Simulation summary

Q: What does r2SCAN+U give for monoclinic Ba2FeO4 in P2_1/c, monoclinic (temp. 300 K)?
A: The lattice thermal conductivity κ_L of an individual 100 nm crystallite along the a axis is 1.1 W/mK, the b-axis lattice thermal conductivity of a single 100 nm grain is 1.1 W/mK and the κ_L along c in a single 100 nm grain is 1.0 W/mK.

Q: What does r2SCAN+U give for KV4(P4O13)(PO4)(P2O7) in P-1?
A: The Bader volume averaged over K sites is 21.6 Å³, the Bader volume averaged over V sites is 8.0 Å³, the Bader volume averaged over P sites is 2.8 Å³ and the Bader volume averaged over O sites is 15.2 Å³.

Q: What does r2SCAN+rVV10 give for monoclinic Y6Te3SeS2 in C2/m, monoclinic?
A: The elastic shear modulus is 39.4 GPa, the E-modulus is 101 GPa, the lateral contraction ratio ν is 0.29, the ρ_calc is 5.80 g/cm³, the K is 78.7 GPa and the universal anisotropy index (5G_V/G_R + K_V/K_R − 6) is 2.2.

Q: What does r2SCAN give for cubic K2PbNpO6 in Fm-3m, cubic?
A: The energy above the convex hull is 4 meV per atom, the cohesive energy E_c is 4.78 eV per atom, the ρ_calc is 6.82 g/cm³ and the formation energy per atom including spin-orbit coupling is -2.192 eV per atom.

Q: What does r2SCAN give for monoclinic Ge2SO3 in P2_1, monoclinic?
A: The hole effective mass (harmonic mean over directions) is 3.199 m0, the ω_max(Γ) of the simulation cell is 918.8 cm^-1 and the enthalpy of mixing ΔH_mix from the P41212 end members GeO2 and GeS2 is 34.35 meV per atom.

Q: What does r2SCAN give for tetragonal Mg5Pd4In in P4/mmm, tetragonal?
A: The maximum ρλ over the transport axes is 13.4 ×10⁻¹⁶ Ω m².

Q: What does r2SCAN give for tetragonal VPt12Al3 in P4/mmm, tetragonal?
A: The magnetization M is 0.00 μ_B/atom.

Task: estimate the HSE06 + SOC result for CB electrons in rhombohedral Ba2Sr(PO4)2 in R-3m, rhombohedral.
Answer: Seebeck coefficient at 600 K and a carrier concentration of 1e+18 cm⁻³ -696 μV K⁻¹, Seebeck coefficient at 600 K and a carrier concentration of 1e+19 cm⁻³ -498 μV K⁻¹, Seebeck coefficient at 600 K and a carrier concentration of 1e+20 cm⁻³ -302 μV K⁻¹ and Seebeck coefficient at 600 K and a carrier concentration of 1e+21 cm⁻³ -125 μV K⁻¹

Task: estimate the r2SCAN and r2SCAN+rVV10 result for tetragonal LiBiO2 in P4/nmm, tetragonal (remark: has imaginary modes).
Answer: electronic dielectric constant 6.90, index of refraction 2.63, Δn 0.827, below-gap reflectance 0.201, electronic polarizability α_e 8.68 Å³ per formula unit and largest ω_LO among the polar modes 770 cm^-1

Task: estimate the r2SCAN+U result for BaCrF5 in P212121 (at 300 K).
Answer: median heat-carrier MFP 9.7 nm, median group velocity of heat-carrying phonons 2.1 km s⁻¹ and thermal-conductivity-weighted median phonon lifetime 4.3 ps

Task: estimate the r2SCAN result for PrPtSi in I41md.
Answer: bulk modulus B 121 GPa

Q: What does r2SCAN+rVV10 with HSE06 band edges give for monoclinic SrNb2O6(101) on top of hexagonal CdSe(10-10)?
A: The valence band offset ΔE_v (positive if lower in CdSe) is -2.67 eV and the conduction band offset ΔE_c (positive if lower in CdSe) is 0.38 eV.

Task: estimate the r2SCAN result for Ba2IrPtSn4 in Amm2.
Answer: maximum ρλ over the transport axes 31.6 ×10⁻¹⁶ Ω m²

Q: What does r2SCAN give for hexagonal La5RuSn3 in P6_3/mcm, hexagonal?
A: The density of states at the Fermi level with spin-orbit coupling is 0.72 per eV per atom.

Q: What does HSE06 give for a Fe atom occupying a Zn lattice site (Fe_Zn) in 2H-ZnS?
A: The free-to-bound emission linewidth at 300 K (electron capture in charge state +1) is 0.34 eV.

Q: What does HSE06 give for monoclinic Sb2S5 in C2/c, monoclinic?
A: The computed minimum direct band gap is 1.178 eV and the hole effective mass (harmonic mean over directions) is 0.668 m0.